Computed values

crystal & space group & method & result \\
\hline
orthorhombic Al1 Mn2 Pt5 & Pbam, orthorhombic & r²SCAN & E_above_hull 0.0 meV atom⁻¹; E_coh 5.57 eV atom⁻¹; density of states at the Fermi level 0.32 per eV per atom; unrenormalised electronic heat capacity coefficient 5.92 mJ/(mol K²); ρ_calc 15.62 g/cm³; E_form (SOC) -0.735 eV atom⁻¹ \\
hexagonal Fe3 Hf2 Sn1 & P63/mmc, hexagonal & r²SCAN & E_above_hull 36 meV atom⁻¹; E_coh 5.23 eV atom⁻¹; density of states at the Fermi level 0.50 per eV per atom; unrenormalised electronic heat capacity coefficient 7.02 mJ/(mol K²); ρ_calc 11.1 g/cm³; E_form (SOC) -0.232 eV atom⁻¹ \\
orthorhombic La3 Rh2 Si3 & Cmcm, orthorhombic & r²SCAN & E_above_hull 93 meV atom⁻¹; E_coh 5.48 eV atom⁻¹; density of states at the Fermi level 0.64 per eV per atom; unrenormalised electronic heat capacity coefficient 12.16 mJ/(mol K²); ρ_calc 6.55 g/cm³ \\
Pd2TiSi & Cmcm & r²SCAN & E_above_hull 94 meV atom⁻¹; E_coh 5.09 eV atom⁻¹; density of states at the Fermi level 0.76 per eV per atom; unrenormalised electronic heat capacity coefficient 7.16 mJ/(mol K²); ρ_calc 8.07 g/cm³ \\